[r2SCAN+rVV10, from the elastic constants] KLuGe₂O₆ (C2/c): polycrystalline longitudinal sound velocity = 5.36 km/s, polycrystalline transverse sound velocity = 2.97 km/s, Debye temperature (T_D) derived from the elastic tensor = 407 K